Calculated properties

Co2B6O9ClF2(NO3) in #148 by r2SCAN+U+rVV10 → volume of the conventional unit cell (hexagonal axes) 1472 Å³, number of formula units Z 6
hcp Zn in P63/mmc by DFT-r2SCAN → volume of the conventional unit cell (2 atoms) 28.71 Å³
NaTbS2 in #166 by DFT-r2SCAN → volume of the conventional unit cell (hexagonal axes, Z = 3) 274.0 Å³
Mg3Ir in P63/mmc by DFT-r2SCAN → volume of the conventional unit cell 137.4 Å³, number of formula units Z 2
BNbC2 in #186 by DFT-PBEsol → volume of the conventional unit cell 80.35 Å³, number of atoms in the cell 8
Al2SbP in #115 by DFT-r2SCAN → volume of the conventional unit cell 98.72 Å³, number of atoms in the cell 4, volume per atom 24.68 Å³
Zr3Ti3Mn2CoPd3 in #35 by DFT-HSE06 → volume of the conventional unit cell 374.6 Å³, number of atoms in the cell 24
Sc2Cu5NiGe in #8 by DFT-PBEsol → volume of the conventional unit cell 250.9 Å³, number of atoms in the cell 18, volume per atom 13.94 Å³
In2GeF4 in #139 by DFT (LDA) → volume of the conventional unit cell (Z = 2) 224.6 Å³, volume per atom 16.05 Å³
BeZn3Se2S2 in Cmm2 by AM05+U → volume of the conventional unit cell (16 atoms) 302.1 Å³
CaWO4·2H2O in #15 by r2SCAN+rVV10 → volume of the conventional unit cell 556.8 Å³, number of atoms in the cell 48, volume per atom 11.60 Å³
AlBP2 in #31 by r2SCAN+D3(BJ) → volume of the conventional unit cell 124.4 Å³, number of formula units Z 2, volume per atom 15.55 Å³
B2NSb in #156 by PET-OMat-S (machine-learned potential) → volume of the conventional unit cell (4 atoms) 47.92 Å³
TiVNbN3 in #156 by SCAN → volume of the conventional unit cell 58.08 Å³, number of atoms in the cell 6
Pb2(PO4)Cl in #14 by DFT-r2SCAN → volume of the conventional unit cell 589.4 Å³, number of atoms in the cell 32
ScFeSi in #62 by DFT-r2SCAN → volume of the conventional unit cell (12 atoms) 184.6 Å³
Ga4NP2As in #25 by GFN1-xTB (tight binding) → volume of the conventional unit cell (Z = 1) 161.6 Å³
Ba2CoTeO6 in C2/m by DFT-HSE06 → volume of the conventional unit cell (60 atoms) 834.6 Å³
Mg3FeO4 in #221 by r2SCAN+U → volume of the conventional unit cell 76.48 Å³, number of formula units Z 1, volume per atom 9.560 Å³
HgZnSe2 in #160 by AM05 → volume of the conventional unit cell (hexagonal axes, 12 atoms) 308.2 Å³
Ti12GeW2O32 in #5 by r2SCAN+rVV10 → volume of the conventional unit cell 1073 Å³, number of atoms in the cell 94
Ga4AsP2Sb in #82 by AM05 → volume of the conventional unit cell 370.9 Å³, number of formula units Z 2
TlCl in Pm-3m by SCAN → volume of the conventional unit cell 55.76 Å³, number of atoms in the cell 2, volume per atom 27.88 Å³
NaTl2Cr3F12 in #12 by r2SCAN+U → volume of the conventional unit cell 547.2 Å³, number of formula units Z 2
TiGaN2 in #123 by DFT-PBEsol → volume of the conventional unit cell (Z = 1) 38.31 Å³
Sr2Sb2O4BrCl in Pm by MACE-MPA-0 (machine-learned potential) → volume of the conventional unit cell 223.3 Å³, number of formula units Z 1
InGa2Al3P6 in #6 by GFN1-xTB (tight binding) → volume of the conventional unit cell 268.9 Å³, number of formula units Z 1
TaZrW2 in P2/m by SevenNet-0 (machine-learned potential) → volume of the conventional unit cell (4 atoms) 72.56 Å³
Mg7CdO8 in P2/m by PET-OMat-S (machine-learned potential) → volume of the conventional unit cell 163.0 Å³, number of formula units Z 1
RbKTeSe in P3m1 by DFT (LDA) → volume of the conventional unit cell (4 atoms) 145.3 Å³, volume per atom 36.33 Å³
luzonite Ga3AlAs4 in #215 by DFT-r2SCAN → volume of the conventional unit cell 182.3 Å³, number of atoms in the cell 8, volume per atom 22.79 Å³
CePO4 in P21/c by vdW-DF-cx → volume of the conventional unit cell (Z = 4) 298.3 Å³